DFT-r2SCAN run on orthorhombic HfSi2GeSe8 (Cmm2, orthorhombic) finished: volume of the conventional unit cell (24 atoms) = 554.1 Å³
OFR2 run on rhombohedral HfTi3MoC5 (hafnium titanium molybdenum carbide) (R3m, rhombohedral) finished: unit-cell volume (hexagonal axes) = 316.8 Å³, number of formula units Z = 3, volume per atom = 10.56 Å³
DFT-r2SCAN run on LuOF (F-43m) finished: cell volume = 147.5 Å³, number of atoms in the cell = 12
DFT-r2SCAN run on monoclinic intermetallic Mg2Al7 (C2/m, monoclinic) finished: cell volume = 308.0 Å³, number of atoms in the cell = 18
DFT-r2SCAN run on hexagonal NaSrNi2O6 (sodium strontium nickel oxide) (P-6m2, hexagonal) finished: volume of the unit cell = 116.7 Å³, number of formula units Z = 1
r²SCAN+U+rVV10 run on monoclinic TlIn2CrBr6 (thallium indium chromium bromide) (P2_1/c, monoclinic) finished: unit cell volume (Z = 2) = 614.2 Å³
DFT-r2SCAN run on CaIn2S4 (Imma) finished: conventional cell volume = 677.9 Å³, number of atoms in the cell = 28, volume per atom = 24.21 Å³
MACE-MPA-0 (machine-learned potential) run on tetragonal PbAl2HfO6 (lead aluminum hafnium oxide) (P4/mmm, tetragonal) finished: unit cell volume = 105.4 Å³, number of atoms in the cell = 10, volume per atom = 10.54 Å³
DFT-r2SCAN run on Li5InCl8 (F-43m) finished: unit cell volume (Z = 4) = 1173 Å³, volume per atom = 20.94 Å³
PET-OMat-S (machine-learned potential) run on tetragonal intermetallic Ir4Co5 (I4/mmm, tetragonal) finished: unit cell volume = 225.1 Å³, number of formula units Z = 2
SevenNet-0 (machine-learned potential) run on cubic intermetallic SrCaMgGa (F-43m, cubic) finished: volume of the conventional unit cell (16 atoms) = 477.3 Å³
PET-MAD-S 1.6 (machine-learned potential) run on orthorhombic SrAu2SiS4 (I222, orthorhombic) finished: volume of the conventional unit cell (Z = 2) = 378.5 Å³, volume per atom = 23.66 Å³
DFT-r2SCAN run on orthorhombic KTlSe3 (potassium thallium selenide) (Cmc2_1, orthorhombic) finished: unit-cell volume (Z = 4) = 606.2 Å³
r²SCAN+rVV10 run on Rb3Bi2USe6 (C2/m) finished: unit cell volume = 766.1 Å³, number of atoms in the cell = 24
DFT-PBEsol run on trigonal intermetallic Mn3Co6Ga2Sn (P-3m1, trigonal) finished: cell volume V = 140.8 Å³, number of atoms in the cell = 12, volume per atom = 11.74 Å³
DFT-r2SCAN run on 3R-AgRhO2 finished: unit cell volume (hexagonal axes, 12 atoms) = 153.0 Å³